La6P3OS2 (C2/m) was studied in r2SCAN+rVV10, where its bare Drude plasma energy equals 3.68 eV, its lowest unscreened intraband plasma energy over electric-field directions equals 3.36 eV, its lowest plasmon energy ħω_pl equals 1.59 eV, its width of the transparent window on the high-energy side of the plasmon equals 0.48 eV, its solar absorptivity of the opaque material equals 56 % and its T_vis of a 10 nm film equals 70 %.

SrPd2Sn (Pnma) was studied in DFT-r2SCAN, where its bare Drude plasma energy equals 3.40 eV, its lowest unscreened intraband plasma energy over electric-field directions equals 2.73 eV, its lowest plasmon energy ħω_pl equals 11.00 eV, its solar absorptivity of the opaque material equals 46 %, its T_vis of a 10 nm film equals 27 % and its width of the photon-energy range with hyperbolic dispersion equals 0.00 eV.

MoFeP2 (#194) was studied in DFT-r2SCAN, where its bare Drude plasma energy equals 3.18 eV, its lowest unscreened intraband plasma energy over electric-field directions equals 2.03 eV, its lowest plasmon energy ħω_pl equals 22.39 eV, its solar absorptivity of the opaque material equals 51 %, its T_vis of a 10 nm film equals 27 % and its width of the photon-energy range with hyperbolic dispersion equals 0.00 eV.

Within DFT-r2SCAN, L21 Cu2ZrIn is found to have a bare Drude plasma energy of 5.22 eV, a lowest plasmon energy ħω_pl of 13.82 eV, an interband absorption onset energy of 0.55 eV, a solar absorptivity of the opaque material of 51 %, a T_vis of a 10 nm film of 35 % and a mean imaginary part of the interband dielectric function from 800 to 2500 nm of 8.9.

Within DFT-r2SCAN, Ti3Nb2C4 (#12) is found to have a bare Drude plasma energy of 3.21 eV, a lowest unscreened intraband plasma energy over electric-field directions of 2.75 eV, a lowest plasmon energy ħω_pl of 22.46 eV, a solar absorptivity of the opaque material of 47 %, a T_vis of a 10 nm film of 22 % and a width of the photon-energy range with hyperbolic dispersion of 0.00 eV.

Within DFT-r2SCAN, La2NiPdAs2 (#187) is found to have a bare Drude plasma energy of 1.92 eV, a lowest unscreened intraband plasma energy over electric-field directions of 0.91 eV, a lowest plasmon energy ħω_pl of 13.92 eV, a solar absorptivity of the opaque material of 55 %, a T_vis of a 10 nm film of 29 % and a width of the photon-energy range with hyperbolic dispersion of 0.15 eV.

Within DFT-r2SCAN, PrAuGe (#186) is found to have a bare Drude plasma energy of 2.21 eV, a lowest unscreened intraband plasma energy over electric-field directions of 1.51 eV, a lowest plasmon energy ħω_pl of 12.95 eV, a localised surface plasmon Q factor (−ε1/ε2) for 633 nm light of 0.25, a solar absorptivity of the opaque material of 46 % and a T_vis of a 10 nm film of 30 %.

Within DFT-r2SCAN, Pd8Pt2Ga (#12) is found to have a bare Drude plasma energy of 4.05 eV, a lowest unscreened intraband plasma energy over electric-field directions of 3.72 eV, a localised surface plasmon Q factor (−ε1/ε2) for 633 nm light of 0.86, a solar absorptivity of the opaque material of 26 %, a T_vis of a 10 nm film of 22 % and a width of the photon-energy range with hyperbolic dispersion of 0.00 eV.

Cu2Ag3In4 (C2/m) was studied in DFT-r2SCAN, where its bare Drude plasma energy equals 6.47 eV, its lowest unscreened intraband plasma energy over electric-field directions equals 5.56 eV, its lowest plasmon energy ħω_pl equals 10.58 eV, its localised surface plasmon Q factor (−ε1/ε2) for 633 nm light equals 0.99, its solar absorptivity of the opaque material equals 23 % and its T_vis of a 10 nm film equals 23 %.

Within DFT-r2SCAN, ScNiIrAl (F-43m) is found to have a bare Drude plasma energy of 5.38 eV, a lowest plasmon energy ħω_pl of 15.57 eV, a localised surface plasmon Q factor (−ε1/ε2) for 633 nm light of 0.18, a solar absorptivity of the opaque material of 43 %, a T_vis of a 10 nm film of 42 % and a mean imaginary part of the interband dielectric function from 800 to 2500 nm of 30.

Within DFT-r2SCAN, YHfZn4 (#47) is found to have a bare Drude plasma energy of 4.54 eV, a lowest unscreened intraband plasma energy over electric-field directions of 3.91 eV, a lowest plasmon energy ħω_pl of 14.45 eV, a localised surface plasmon Q factor (−ε1/ε2) for 633 nm light of 0.36, a solar absorptivity of the opaque material of 44 % and a T_vis of a 10 nm film of 39 %.

Within DFT-r2SCAN, Cu4Au3Ga2 (#12) is found to have a bare Drude plasma energy of 7.19 eV, a lowest unscreened intraband plasma energy over electric-field directions of 6.74 eV, a lowest plasmon energy ħω_pl of 12.67 eV, a localised surface plasmon Q factor (−ε1/ε2) for 633 nm light of 1.3, a solar absorptivity of the opaque material of 25 % and a T_vis of a 10 nm film of 36 %.